Computed values

compound	space group	system	functional	remark	result	measured
Ca3Mg3Zn8	Immm	-	r²SCAN	-	incompressibility 51 GPa	-
YNi4Zn	P-6m2	-	r²SCAN	-	calculated VBM–CBM gap 0.00 eV	-
rhombohedral FrNpBr6	R-3m, rhombohedral	-	r2SCAN+rVV10	-	mass per unit volume 5.19 g/cm^3	-
amorphous ZrO2	-	interstitial Co, mean over sites	HSE	this method failed its lab check; a learned potential made the glass	E(+1/0) - E_VBM 4.26 eV; E_CBM - E(+1/0) 0.95 eV	-
orthorhombic Rh5PdIn6	Cmmm, orthorhombic	-	r²SCAN	-	maximum ρλ over the transport axes 18.8 ×10⁻¹⁶ Ω m²	-
RbTi2Br9	P2/c	-	r2SCAN+rVV10	-	V/N 30.0 A^3/atom	-
orthorhombic In2Ga2AsSb3	Pmm2, orthorhombic	biaxially strained by +1% in the (100) plane	r²SCAN	-	V/N 30.8 A^3/atom	-
monoclinic Ag2GeS3	P2_1/c, monoclinic	-	r²SCAN	-	formation enthalpy -0.29 eV/atom	Ag2GeS3 (Cmc21): formation enthalpy -198 kJ/mol (298 K, EMF)
tetragonal La5AgSe8	I-4, tetragonal	free carriers (electrons)	r2SCAN + SOC	-	thermoelectric power at 900 K and a carrier density of 1e+18 cm⁻³ -646 μV/K; thermoelectric power at 900 K and a carrier density of 1e+19 cm⁻³ -449 μV/K; thermoelectric power at 900 K and a carrier density of 1e+20 cm⁻³ -261 μV/K; thermoelectric power at 900 K and a carrier density of 1e+21 cm⁻³ -123 μV/K	-
monoclinic CaRhAl11	C2/m, monoclinic	-	r²SCAN	-	density of states at the Fermi energy 0.36 per eV per atom	-
Hf2Ni21B6	Fm-3m	-	r²SCAN	-	average Bader volume of Hf 12.1 Å3; average Bader volume of Ni 10.5 Å3; average Bader volume of B 7.2 Å3	-
hexagonal Ag3In	P6_3/mmc, hexagonal	using the Pd3In cell parameters	LDA	-	electronic density of states near the Fermi level (within about 0.2 eV) 0.272 states/eV per atom	-
orthorhombic Rb2CuCdF6	Cmmm, orthorhombic	-	r2SCAN+U	-	magnitude of the Cu quadrupole coupling constant 151 MHz; frequency of the uppermost Cu NQR line 76.3 MHz; principal EFG component V_zz at the Cd site 4.79 ×10²¹ V/m²; Cd-site field-gradient asymmetry parameter 0.09	-
monoclinic SrWF5	C2/c, monoclinic	-	r2SCAN+U	-	incompressibility 67 GPa	-
monoclinic Nb6Mo3Rh	P2_1/m, monoclinic	-	r²SCAN	-	formation enthalpy -0.18 eV/atom	-
SrCd2Ge2	I4/mmm	-	r²SCAN	-	density of states at the Fermi energy 0.41 per eV per atom	-